As measured, Mo3Te4 (R-3) has a band gap of 0 eV (hR15, a metal, no gap). We ran r2SCAN on Mo3Te4 [R-3] and found that its calculated fundamental gap including spin–orbit effects is 0.00 eV. We ran AMSET without the carriers' screening of phonons (r2SCAN's bands fitted to HSE06's, with spin-orbit coupling) on rhombohedral TlBiS2 [R-3m] and found that its AMSET-calculated electron mobility μe at 600 K is 66 cm²/(V s), its AMSET power factor at 600 K and optimal electron doping is 8.6 μW/(cm K²), its AMSET-predicted Seebeck coefficient α at 600 K for 10¹⁹ cm⁻³ electron doping is -190 uV/K, its peak n-type ZT at 600 K with an assumed lattice thermal conductivity is 0.24, its electron drift mobility along the second-best axis at T = 600 K from AMSET is 80 cm²/(V s) and its polar optical phonon scattering rate of electrons in the pure crystal at 600 K is 134.8 per ps. When W2OF8 [P1] is calculated with r2SCAN+U+rVV10, the avg. Bader vol. (W) is 9.7 Å³, the avg. Bader vol. (O) is 13.8 Å³ and the avg. Bader vol. (F) is 14.0 Å³. We ran r2SCAN+rVV10 on MoSe2 on SnS2 and found that its binding energy per unit area is 14.74 meV Å⁻², its interfacial distance is 3.465 Å and its interface dipole energy is -0.022 eV. We ran r2SCAN+rVV10 with HSE06 band edges on cobalt(0001) on a Sn-terminated strontium stannate (010) substrate and found that its electron Schottky barrier is 1.17 eV. When tetragonal CsRb2OsO4 [I-4m2] is calculated with r2SCAN, the O quadrupolar coupling constant CQ (absolute value) is 6.22 MHz and the highest zero-field quadrupole resonance frequency of the O nuclei is 1.85 MHz. When tetragonal LiGaGeSe4 [I-4] is calculated with r2SCAN+rVV10, the ΔEf is -0.69 eV/atom. When Li2SiO3 (Cmc21) is measured, the density is 2.48 g/cm³. When Li2SiO3 [Cmc21] is calculated with r2SCAN+rVV10, the density is 2.58 g/cm³, the E_hull (compound itself excluded from the hull) is -45 meV/atom and the crystal binding energy relative to isolated atoms is 5.53 eV/atom. When hexagonal Pt5In [P-62m] is calculated with HSEsol, the average volume per atom is 15.5 A^3/atom. When tetragonal Y2Pd9Sn [P4/mmm] is calculated with r2SCAN, the ε″ (interband, 0.5 eV) is 44, the ε″ (interband, 0.75 eV) is 29, the ε″ (interband, 1 eV) is 22, the ε″ (interband, 1.25 eV) is 21, the ε″ (interband, 1.5 eV) is 26 and the ε″ (interband, 2 eV) is 23. We ran r2SCAN on the (10-10) surface of RbBeNbO4 [P31c] and found that its surface energy is 1.20 J/m^2. We ran r2SCAN on tetragonal Pt5AlSb [P4/mmm] and found that its avg. Im ε_inter for λ from 800 to 2500 nm is 47.